First-principles data

C24H12Cl4N4O2S8 [P-1] by rVV10 => cell volume 686.3 Å³, number of atoms in the cell 54
ordered Ta0.5Nb0.5N [P3m1] by GGA-PBEsol => unit cell volume 153.9 Å³, number of atoms in the cell 12
PtOS [P3m1] by rev-vdW-DF2 => unit-cell volume (3 atoms) 42.65 Å³
ordered HgSe0.25Te0.75 [Cm] by r²SCAN => cell volume V 545.9 Å³, number of atoms in the cell 16
VAg2O2F [P-1] by PBE+U => cell volume V (12 atoms) 167.6 Å³
ferroelectric orthorhombic zirconia by GGA-PBEsol => unit-cell volume 134.9 Å³, number of formula units Z 4, volume per atom 11.24 Å³
In4N2AsSb [Pmm2] by rev-vdW-DF2 => conventional cell volume 183.8 Å³, number of atoms in the cell 8, volume per atom 22.97 Å³
AlCuAg [I4mm] by HSE => volume of the unit cell 87.82 Å³, number of formula units Z 2
AlCo2Nb2 [Immm] by vdW-DF3-opt1 => unit cell volume 140.8 Å³, number of formula units Z 2
α-cristobalite silica [P41212] by BEEF-vdW => conventional cell volume (Z = 4) 173.6 Å³
Ti2NbZrO8 [C222] by GGA-PBE => cell volume V (24 atoms) 308.9 Å³
pyrochlore holmium pyrogermanate by r²SCAN => volume of the conventional unit cell 963.6 Å³, number of formula units Z 8, volume per atom 10.95 Å³
Ta2SmLaO8 [P2] by r²SCAN => unit cell volume 159.8 Å³, number of atoms in the cell 12
RuTa2Zr [Immm] by r²SCAN => cell volume 141.8 Å³, number of formula units Z 2
SnTiBa2O6 [Fm-3m] by GGA-PBEsol => cell volume V (Z = 4) 531.4 Å³, volume per atom 13.28 Å³
TeSe [P3121] by optB86b-vdW => cell volume V 173.8 Å³, number of formula units Z 3